{"formula": "Ti6PdIn", "sg": "Pm-3", "xc": "r2SCAN meta-GGA", "magnetization M [μ_B/atom]": 0.00}
{"formula": "Zr6IrN4", "sg": "Cmcm", "xc": "HSE06 hybrid DFT", "calculated Eg (with SOC) [eV]": 0.00}
{"formula": "BaNbP2O8", "sg": "C2/m", "xc": "SevenNet-0 (machine-learned potential)", "frequency of the lowest Γ-point optical mode (negative values denote imaginary frequencies) [cm^-1]": 34.20}
{"formula": "ScB3O6", "sg": "C2", "case": "electrons", "xc": "r2SCAN + spin-orbit coupling", "highest power factor normalised by the relaxation time at 300 K [×10¹⁰ W/(m K² s)]": 8.5, "highest power factor normalised by the relaxation time at 600 K [×10¹⁰ W/(m K² s)]": 15, "highest power factor normalised by the relaxation time at 900 K [×10¹⁰ W/(m K² s)]": 19}
{"formula": "BaTa2Se6", "sg": "P-31m", "xc": "r2SCAN + spin-orbit coupling", "VB spin splitting [meV]": 0.00, "α (VB spin splitting) [eV Å]": 0.00, "CB spin splitting [meV]": 0.00, "spin-splitting strength α in the conduction band [eV Å]": 0.00}
{"formula": "Ca2Pt7", "sg": "R-3m", "xc": "r2SCAN meta-GGA", "electronic density of states at the Fermi level N(EF) [per eV per atom]": 0.45}
{"formula": "Li8Sm7Ge10", "sg": "Cmmm", "xc": "r2SCAN meta-GGA", "elastic tensor component C44 [GPa]": 56.3, "elastic tensor component C55 [GPa]": 69.5, "elastic tensor component C66 [GPa]": 43.0}
{"formula": "ordered W0.5Mo0.5Te0.5SeS0.5", "sg": "P3m1", "xc": "r2SCAN+rVV10", "elastic tensor component C11 [GPa]": 186, "elastic tensor component C12 [GPa]": 47.9, "elastic tensor component C13 [GPa]": 11.5, "elastic tensor component C33 [GPa]": 50.4, "elastic tensor component C44 [GPa]": 16.3, "elastic tensor component C14 [GPa]": -0.1}